Calculated properties

Ge9SnSi2 (space group Cm) by GGA-PBEsol => cell volume 558.0 Å³, number of atoms in the cell 24, volume per atom 23.25 Å³
Ca2GaPd6 (space group C2/m) by BEEF-vdW => unit cell volume 343.6 Å³, number of formula units Z 2, volume per atom 19.09 Å³
potassium hexachloroplumbate (space group Fm-3m) by HSEsol => conventional cell volume 1023 Å³, number of atoms in the cell 36
CaZn9Al2 (space group I41/amd) by r²SCAN => unit cell volume 767.5 Å³, number of atoms in the cell 48
LaSnF7 (space group P21) by r²SCAN => conventional cell volume (18 atoms) 302.2 Å³, volume per atom 16.79 Å³
Ni2O6SbSc (space group R3) by PBE+U => conventional cell volume (hexagonal axes, Z = 3) 335.4 Å³
N3Sc2Y (space group I4/mmm) by GGA-PBE => volume of the conventional unit cell 152.4 Å³, number of atoms in the cell 12
GeSi2Sn (space group P-4m2) by GFN1-xTB (tight binding) => cell volume V 99.78 Å³, number of formula units Z 1
MoTa2NbC4 (space group Pmmm) by r²SCAN => cell volume V (8 atoms) 87.67 Å³, volume per atom 10.96 Å³
CdO8Rh4Zn (space group F-43m) by GGA-PBEsol => volume of the conventional unit cell (56 atoms) 645.3 Å³
AgSe3Y4 (space group Cmmm) by r2SCAN+rVV10 => volume of the unit cell 388.3 Å³, number of formula units Z 2
In2PAs (space group P3m1) by PET-OMat-S+D3(BJ) (machine-learned potential) => conventional cell volume 108.2 Å³, number of formula units Z 1
Cd2SSe (space group P3m1) by Stillinger-Weber (force field) => volume of the conventional unit cell 104.9 Å³, number of formula units Z 1, volume per atom 26.23 Å³
HZO (space group Cmmm) by rev-vdW-DF2 => volume of the conventional unit cell (12 atoms) 151.5 Å³
Fe2O14P4Sr (space group P-1) by r2SCAN+U => unit cell volume (21 atoms) 257.9 Å³, volume per atom 12.28 Å³
B4GaP5 (space group R3m) by PET-MAD-S 1.6 (machine-learned potential) => cell volume V (hexagonal axes) 394.3 Å³, number of formula units Z 3